Computed values

Calculations on Mo₂Si (P-31m) with DFT-r2SCAN yield a total spin moment of 0.00 μB/formula unit.
With DFT-r2SCAN, we obtain for Co₃MgP₄Ru₃ (P-6m2) a total spin moment of 0.00 μB/formula unit.
Calculations on MnPd2Sn (Fm-3m) with r2SCAN+rVV10 yield a total spin moment of 4.35 μB/formula unit.
With DFT-r2SCAN, we obtain for Ca₃In₄O₉ (Cmm2) a total spin moment of 0.00 μB/formula unit.
With r2SCAN+rVV10, we obtain for CdSSn (P2₁/m) a total spin moment of 0.00 μB/formula unit.
With DFT-r2SCAN, we obtain for AlGaLa₂ (Amm2) a total spin moment of 0.35 μB/formula unit.
With DFT-r2SCAN, we obtain for Ti3MnIr2 (P4/mmm) a total spin moment of 0.00 μB/formula unit.
Calculations on BiF₆Y (P-6) with DFT-r2SCAN yield a total spin moment of 0.00 μB/formula unit.
Calculations on NaMgZnAlS4 (I-4) with DFT-r2SCAN yield a total spin moment of 0.00 μB/formula unit.
With DFT-r2SCAN, we obtain for EuH₆Li₂Ra (P4/mmm) a total spin moment of 7.0 μB/formula unit.
Calculations on Ba₂NiO₆Os (Fm-3m) with DFT-HSE06 yield a total spin moment of 4.0 μB/formula unit.
Calculations on BeCu₂SnTe₄ (I-4) with r2SCAN+rVV10 yield a total spin moment of 0.00 μB/formula unit.
Calculations on PdPt4Sb2 (I4/mcm) with r2SCAN+rVV10 yield a total spin moment of 0.00 μB/formula unit.
Calculations on InLi₂Tl₂ (I4/mmm) with DFT-r2SCAN yield a total spin moment of 0.00 μB/formula unit.
With DFT-PBE, we obtain for ScSiTi (P4/nmm) a total spin moment of 0.00 μB/formula unit.
With DFT-r2SCAN, we obtain for AlIrTi (P-62m) a total spin moment of 0.00 μB/formula unit.
With DFT-HSE06, we obtain for YMn2Ga4 (I4/mmm) (remark: other calculations of this phase find no net moment) a total spin moment of 6.86 μB/formula unit.
With DFT-r2SCAN, we obtain for MgMnSe2 (R-3m) a total spin moment of 0.00 μB/formula unit.
Calculations on C₄RhY₃ (Immm) with r2SCAN+rVV10 yield a total spin moment of 0.00 μB/formula unit.
Calculations on perovskite O₃ScV with DFT-PBE yield a total spin moment of 2.0 μB/formula unit.
With HSE06+D3, we obtain for Al₂HgTe₄ (I-42m) a total spin moment of 0.00 μB/formula unit.
With DFT-r2SCAN, we obtain for N₆NbNp₃U₂ (C2/m) a total spin moment of 8.73 μB/formula unit.
With r2SCAN+U, we obtain for Ag₂CrF₆ (P1) a total spin moment of 2.00 μB/formula unit.
With r2SCAN+U+rVV10, we obtain for Cl₈FeK₆ (Immm) a total spin moment of 4.00 μB/formula unit.